Compound & Symmetry & System & Theory & Result \\
\hline
triclinic CaAsP$_{2}$ & P$\bar{1}$ & - & evGW0@PBEsol & calculated minimum vertical band gap 1.458 eV \\
rhombohedral AuCa$_{2}$As & R3m & on the lattice of Ba2AuAs & mTASK & calculated minimum vertical band gap 2.952 eV \\
trigonal Ga$_{4}$P$_{3}$As & P3m1 & +1% biaxial strain in the (11-20) plane & HSE06 & calculated minimum vertical band gap 1.785 eV \\
trigonal Ca$_{2}$SrSb$_{2}$ & P$\bar{3}$m1 & on the lattice of SrCa2As2 & LDA & calculated minimum vertical band gap 1.512 eV \\
CsRb2At3 & P-3m1 & +1% biaxial strain in the (0001) plane & DSH & calculated minimum vertical band gap 5.454 eV \\
Zr3TiO8 & P-43m & +1.6% biaxial strain in the (001) plane & HSE06 & calculated minimum vertical band gap 5.092 eV \\
(11$\bar{2}$0) rhombohedral ScKS$_{2}$ surface & R$\bar{3}$m & 5.7 Å film & HSE06 & calculated minimum vertical band gap 2.650 eV \\
tetragonal Ga$_{7}$AsSb$_{6}$ & I$\bar{4}$m2 & - & HSE06 & calculated minimum vertical band gap 0.679 eV; directionally averaged hole effective mass (harmonic mean) 0.084 m0 \\
cubic RhYTe & F$\bar{4}$3m & -2.4% biaxial strain in the (111) plane & mBJ & calculated minimum vertical band gap 0.667 eV \\
tetragonal CuBa$_{4}$LiC$_{2}$O$_{10}$ & I$\bar{4}$2m & +0.75% uniaxial strain along [100] & M06-2X & calculated minimum vertical band gap 6.559 eV \\
CuAlSiO4 & I-4 & - & r2SCAN & calculated minimum vertical band gap 1.469 eV \\
cubic InLuFr$_{2}$I$_{6}$ & Fm$\bar{3}$m & - & DD-RSH-CAM & calculated minimum vertical band gap 3.998 eV \\